At the r2SCAN meta-GGA level, the (0001) surface of Zr5NiSb3 (P63/mcm) (ending in half a plane of Zr2Ni over Zr3Sb3) shows a tensile surface stress averaged over directions of 1.7 N/m.

At the PET-OMat-S (machine-learned potential) level, AlTiIrNb (F-43m) (remark: not the ground state) shows a bulk modulus of 177 GPa.

At the r2SCAN meta-GGA level, YNbO4 (P2/c) shows an energy above hull of 0.0 meV/atom, a cohesive energy of 7.11 eV/atom and a density of 5.57 g/cm³. In the lab, YNbO4 (C2/c) shows a density of 5.52 g/cm³.

At the r2SCAN meta-GGA level, the (201) facet of Ga6AgNa (P4/mmm) shows a surface energy of 0.7 J/m².